According to PBE+D3(BJ), trigonal W₂S₃Se [#156] has a unit cell volume of 107.8 Å³ and a number of formula units Z of 1.
According to r²SCAN, monoclinic SnSc₄O [#15] has a unit cell volume (Z = 4) of 465.1 Å³ and a volume per atom of 19.38 Å³.
At the rVV10 level, WV2S2Se4 [Cm] shows a unit-cell volume (Z = 2) of 359.4 Å³.
At the PET-OMat-S (machine-learned potential) level, LiIrSe2 [P-3m1] shows a unit cell volume (4 atoms) of 73.68 Å³ and a volume per atom of 18.42 Å³.